- Ag2GaAlS4 [I-4]: r²SCAN incompressibility 69 GPa
- Zr5TiZn4 [P4/mmm]: r²SCAN incompressibility 108 GPa
- InAl4P4As [Imm2]: GGA-PBEsol incompressibility 80 GPa
- Hg4S3Te [Cm]: PET-OMat-S (machine-learned potential) incompressibility 42 GPa
- Mg2Co2Si [P4/mbm]: r²SCAN incompressibility 121 GPa
- CsCl-type PuSe: GGA-PBEsol incompressibility 87 GPa [experimental value: PuSe (Fm-3m): bulk modulus 98 GPa]
- Ca2CoAlO5 [P1]: r²SCAN+U incompressibility 139 GPa
- HgVO3 [P-1]: r²SCAN+rVV10 incompressibility 62 GPa
- TmTa2N4 [Cmcm]: r²SCAN incompressibility 276 GPa
- Ti3IrN [Cmcm]: r²SCAN incompressibility 217 GPa
- CaTeO3 [P2_1]: r²SCAN incompressibility 30 GPa
- Sb3Se4 [C2/m]: r²SCAN+rVV10 incompressibility 36 GPa